Simulation summary

Within r²SCAN, monoclinic Ba2RbTeO6 (P21/c) is found to have a field gradient Vzz (Rb) of -4.29 ×10²¹ V/m², a field gradient's asymmetry (Rb) of 0.56, a quadrupole coupling size (Rb) of 13.8 MHz, a highest NQR line (Rb) of 7.28 MHz, a field gradient Vzz (Ba) of -7.26 ×10²¹ V/m² and a field gradient's asymmetry (Ba) of 0.46. orthorhombic TiBaSe3 (Cmc21) was studied in r2SCAN+rVV10, where its field gradient Vzz (Ba) equals 4.32 ×10²¹ V/m², its field gradient's asymmetry (Ba) equals 0.05, its quadrupole coupling size (Ba) equals 24.6 MHz, its highest NQR line (Ba) equals 12.3 MHz, its field gradient Vzz (Ti) equals -2.68 ×10²¹ V/m² and its field gradient's asymmetry (Ti) equals 0.31. trigonal TiLiKI6 (P312) was studied in r2SCAN+rVV10, where its field gradient Vzz (K) equals -0.44 ×10²¹ V/m², its field gradient's asymmetry (K) equals 0.00, its quadrupole coupling size (K) equals 0.642 MHz, its highest NQR line (K) equals 0.321 MHz, its field gradient Vzz (Li) equals 0.00 ×10²¹ V/m² and its field gradient Vzz (Ti) equals -0.23 ×10²¹ V/m². Within r²SCAN, La2Co2Ni15 (R-3m) is found to have a field gradient Vzz (La) of 6.66 ×10²¹ V/m², a field gradient's asymmetry (La) of 0.00, a quadrupole coupling size (La) of 33.2 MHz, a highest NQR line (La) of 7.11 MHz, a field gradient Vzz (Co) of -0.24 ×10²¹ V/m² and a field gradient's asymmetry (Co) of 0.00. Within r²SCAN, hexagonal Hf4AuC2Bi (P-6m2) is found to have a field gradient Vzz (Bi) of -49.9 ×10²¹ V/m², a field gradient's asymmetry (Bi) of 0.00, a quadrupole coupling size (Bi) of 509 MHz and a highest NQR line (Bi) of 84.9 MHz. rhombohedral Pt2RhRuLa6 (R3) was studied in r²SCAN, where its field gradient Vzz (Ru) equals -2.67 ×10²¹ V/m², its field gradient's asymmetry (Ru) equals 0.00, its quadrupole coupling size (Ru) equals 29.7 MHz, its highest NQR line (Ru) equals 8.92 MHz, its field gradient Vzz (Rh) equals -3.46 ×10²¹ V/m² and its field gradient's asymmetry (Rh) equals 0.00. orthorhombic NbAgRb2Se4 (Fddd) was studied in r2SCAN+rVV10, where its field gradient Vzz (Nb) equals -1.58 ×10²¹ V/m², its field gradient's asymmetry (Nb) equals 0.28, its quadrupole coupling size (Nb) equals 12.2 MHz, its highest NQR line (Nb) equals 2.02 MHz, its field gradient Vzz (Se) equals 9.96 ×10²¹ V/m² and its field gradient's asymmetry (Se) equals 0.47. monoclinic C5H9NOS (P21/c) was studied in r2SCAN+rVV10, where its field gradient Vzz (O) equals 15.9 ×10²¹ V/m², its field gradient's asymmetry (O) equals 0.64, its quadrupole coupling size (O) equals 9.86 MHz, its highest NQR line (O) equals 2.77 MHz, its field gradient Vzz (N) equals -7.10 ×10²¹ V/m² and its field gradient's asymmetry (N) equals 0.31. orthorhombic Bi2FrF7 (Cmmm) was studied in r²SCAN, where its field gradient Vzz (Fr) equals 18.4 ×10²¹ V/m², its field gradient's asymmetry (Fr) equals 0.94, its field gradient Vzz (Bi) equals 8.87 ×10²¹ V/m², its field gradient's asymmetry (Bi) equals 0.37, its quadrupole coupling size (Bi) equals 90.5 MHz and its highest NQR line (Bi) equals 14.9 MHz. orthorhombic Ga2Au5Cu (Pbam) was studied in r²SCAN, where its field gradient Vzz (Cu) equals 2.17 ×10²¹ V/m², its field gradient's asymmetry (Cu) equals 0.76, its quadrupole coupling size (Cu) equals 11.5 MHz, its highest NQR line (Cu) equals 6.30 MHz, its field gradient Vzz (Ga) equals 8.71 ×10²¹ V/m² and its field gradient's asymmetry (Ga) equals 0.29. cubic Al3IrBa (Pm-3m) was studied in r²SCAN, where its field gradient Vzz (Ba) equals 0.00 ×10²¹ V/m², its field gradient Vzz (Ir) equals 0.00 ×10²¹ V/m², its field gradient Vzz (Al) equals -7.01 ×10²¹ V/m², its field gradient's asymmetry (Al) equals 0.00, its quadrupole coupling size (Al) equals 24.9 MHz and its highest NQR line (Al) equals 7.46 MHz. hexagonal Ga6ScY2 (P6/mmm) was studied in r²SCAN, where its field gradient Vzz (Ga) equals -1.70 ×10²¹ V/m², its field gradient's asymmetry (Ga) equals 0.37, its quadrupole coupling size (Ga) equals 7.04 MHz and its highest NQR line (Ga) equals 3.60 MHz. monoclinic Cu2Na2TeO6 (C2/m) was studied in r2SCAN+U, where its field gradient Vzz (Na) equals -0.97 ×10²¹ V/m², its field gradient's asymmetry (Na) equals 0.42, its quadrupole coupling size (Na) equals 2.43 MHz, its highest NQR line (Na) equals 1.25 MHz, its field gradient Vzz (Cu) equals -14.9 ×10²¹ V/m² and its field gradient's asymmetry (Cu) equals 0.16. Within r2SCAN+U, NaSr3FeO6 (R-3c) is found to have a field gradient Vzz (Na) of -2.09 ×10²¹ V/m², a field gradient's asymmetry (Na) of 0.00, a quadrupole coupling size (Na) of 5.26 MHz, a highest NQR line (Na) of 2.63 MHz, a field gradient Vzz (Sr) of -8.72 ×10²¹ V/m² and a field gradient's asymmetry (Sr) of 0.31. Within r2SCAN+rVV10, Cs2CaYbAs2 (P-4m2) is found to have a field gradient Vzz (Cs) of -2.84 ×10²¹ V/m², a field gradient's asymmetry (Cs) of 0.12, a quadrupole coupling size (Cs) of 0.235 MHz, a highest NQR line (Cs) of 0.050 MHz, a field gradient Vzz (Ca) of 2.40 ×10²¹ V/m² and a field gradient's asymmetry (Ca) of 0.00. triclinic C14H26N2O12Zn (P-1) was studied in r2SCAN+rVV10, where its field gradient Vzz (N) equals -7.26 ×10²¹ V/m², its field gradient's asymmetry (N) equals 0.21, its quadrupole coupling size (N) equals 3.59 MHz, its highest NQR line (N) equals 2.88 MHz, its field gradient Vzz (Zn) equals 3.97 ×10²¹ V/m² and its field gradient's asymmetry (Zn) equals 0.64. hexagonal CuMgLa (P-62m) was studied in r²SCAN, where its field gradient Vzz (La) equals 0.88 ×10²¹ V/m², its field gradient's asymmetry (La) equals 0.55, its quadrupole coupling size (La) equals 4.40 MHz, its highest NQR line (La) equals 0.914 MHz, its field gradient Vzz (Mg) equals -0.28 ×10²¹ V/m² and its field gradient's asymmetry (Mg) equals 0.58. Within r²SCAN, Ca2Pt4AgGe3 (P-4m2) is found to have a field gradient Vzz (Ca) of 1.41 ×10²¹ V/m², a field gradient's asymmetry (Ca) of 0.06, a quadrupole coupling size (Ca) of 1.39 MHz, a highest NQR line (Ca) of 0.298 MHz and a field gradient's asymmetry (Ag) of 0.00. Within r2SCAN+U, TlNp2Br8 (P-1) is found to have a field gradient Vzz (Tl) of -7.78 ×10²¹ V/m² and a field gradient's asymmetry (Tl) of 0.56. trigonal PuLi3Sb2 (P-3m1) was studied in r²SCAN, where its field gradient Vzz (Sb) equals 3.43 ×10²¹ V/m², its field gradient's asymmetry (Sb) equals 0.57, its quadrupole coupling size (Sb) equals 45.1 MHz and its highest NQR line (Sb) equals 12.8 MHz. Within r²SCAN, tetragonal MnNbHf2 (P4/mmm) is found to have a field gradient Vzz (Hf) of 3.00 ×10²¹ V/m², a field gradient's asymmetry (Hf) of 0.00, a quadrupole coupling size (Hf) of 244 MHz, a highest NQR line (Hf) of 52.4 MHz, a field gradient Vzz (Nb) of 2.70 ×10²¹ V/m² and a field gradient's asymmetry (Nb) of 0.00. tetragonal PuNaK2F8 (I4/mmm) was studied in r2SCAN+U, where its field gradient Vzz (K) equals -2.61 ×10²¹ V/m², its field gradient's asymmetry (K) equals 0.00, its quadrupole coupling size (K) equals 3.80 MHz, its highest NQR line (K) equals 1.90 MHz, its field gradient Vzz (Na) equals 0.55 ×10²¹ V/m² and its field gradient's asymmetry (Na) equals 0.00. Within r2SCAN+U+rVV10, rhombohedral Cu4Ca3CsCl12 (R32) is found to have a field gradient Vzz (Cs) of 1.72 ×10²¹ V/m², a field gradient's asymmetry (Cs) of 0.00, a quadrupole coupling size (Cs) of 0.143 MHz, a highest NQR line (Cs) of 0.031 MHz, a field gradient Vzz (Ca) of -0.27 ×10²¹ V/m² and a field gradient's asymmetry (Ca) of 0.74. Within r2SCAN+rVV10, trigonal Rb2CsI3 (P-3m1) is found to have a field gradient Vzz (Cs) of -2.07 ×10²¹ V/m², a field gradient's asymmetry (Cs) of 0.00, a quadrupole coupling size (Cs) of 0.171 MHz, a highest NQR line (Cs) of 0.037 MHz, a field gradient Vzz (Rb) of 0.40 ×10²¹ V/m² and a field gradient's asymmetry (Rb) of 0.00.